Simulation summary

formula, symmetry, system, functional, remark, result
(1 0 1)-oriented BaAlGeF surface, P4/nmm, 15.5 Å thick film, PBEsol, -, WF 2.30 eV
InSn2Se4, R-3m, start: r²SCAN, G0W0@r²SCAN, -, G0W0 quasiparticle lifetime of electrons 2 eV above the Fermi level 11.7 fs; electron inelastic mean free path λ at 2 eV in the G0W0 approximation 4.9 nm; τh at 2 eV (G₀W₀) 5.3 fs; hole IMFP at 2 eV (G0W0) 2.3 nm; electron inelastic mean free path λ at 5 eV in the G0W0 approximation 1.0 nm
NbTaSi2C4, P3m1, [11-20] axis strained uniaxially by -0.8%, r²SCAN, -, min. optical phonon freq. at Γ (imag. as negative) 81.08 cm-1
Y12Co6Te, Im-3, -, r²SCAN, -, T_ord (mean field) 331 K; Curie-Weiss temperature θCW 331 K
Ba2Pb2YCu3O8, P2221, -, r²SCAN, -, effective mass of electrons 0.95 m_0
wurtzite BeO, P63mc, pair made of a Be monovacancy and a F-for-O substitution, HSE06, another spin is within 0.1 eV, total magnetisation (charge state +2) 1 μB; total magnetisation (charge state +1) 2 μB
Rb2HfBr4F2, C2/m, -, r²SCAN+rVV10, -, mean Bader charge on rubidium atoms 0.87 e; mean Bader charge on hafnium atoms 2.56 e; mean Bader charge on bromine atoms -0.69 e; mean Bader charge on fluorine atoms -0.77 e
La6SnP2Se3, C2/m, -, r²SCAN+rVV10, -, interband part of Im ε(ω) at a photon energy of 0.5 eV 10; interband part of Im ε(ω) at a photon energy of 0.75 eV 4.8; interband part of Im ε(ω) at a photon energy of 1 eV 4.6; interband part of Im ε(ω) at a photon energy of 1.25 eV 5.9; interband part of Im ε(ω) at a photon energy of 1.5 eV 6.5; interband part of Im ε(ω) at a photon energy of 2 eV 4.4